- CsLaTe2 in R-3m, temperature: 600, bands: hse06, doping: 21: Boltzmann transport at a constant relaxation time (r²SCAN's bands fitted to HSE06's, with spin-orbit coupling) Seebeck coefficient at 600 K and an electron concentration of 10²¹ cm⁻³ in the constant relaxation time approximation -74 μV K⁻¹, conductivity effective mass m*_c at 600 K for an electron concentration of 10²¹ cm⁻³ 0.63 m_0, N_v*K* (n-type, n = 10²¹ cm⁻³, T = 600 K) 2.8, (S²σ)_max for electron doping (CRTA, τ = 10 fs, T = 600 K) 31.6 μW/(cm K²), n-type PF_max (best axis, 600 K, τ = 10 fs) 37.9 μW/(cm K²), n-type power factor anisotropy at 600 K (best-axis peak over worst-axis value at the same doping) 2.1
- delafossite CuBO2, temperature: 600, bands: hse06, doping: 21: Boltzmann transport at a constant relaxation time (r²SCAN's bands fitted to HSE06's, with spin-orbit coupling) Seebeck coefficient at 600 K and an electron concentration of 10²¹ cm⁻³ in the constant relaxation time approximation -106 μV K⁻¹, conductivity effective mass m*_c at 600 K for an electron concentration of 10²¹ cm⁻³ 0.62 m_0, N_v*K* (n-type, n = 10²¹ cm⁻³, T = 600 K) 5.4, (S²σ)_max for electron doping (CRTA, τ = 10 fs, T = 600 K) 51.9 μW/(cm K²), n-type PF_max (best axis, 600 K, τ = 10 fs) 57.6 μW/(cm K²), n-type power factor anisotropy at 600 K (best-axis peak over worst-axis value at the same doping) 1.2